HfNbGe in I4/mmm; r2SCAN; energy above hull 7 meV/atom; cohesive energy 6.25 eV/atom; states at Fermi level 0.45 per eV per atom; unenhanced Sommerfeld coefficient 3.15 mJ/(mol K²); density 10.44 g/cm³; formation energy with spin-orbit coupling -0.690 eV/atom
rock-salt LaSe in Fm-3m; LDA; mean linear thermal expansion coefficient at 300 K 9.684 10⁻⁶/K; mean Grüneisen parameter at 300 K 1.590; heat capacity at constant pressure at 300 K 49.60 J/(mol K); entropy at 298.15 K 78.86 J/(mol K); vs observed: heat capacity 11.757 cal/(mol K) (298 K), standard entropy 19.4 cal/(mol K) (298 K)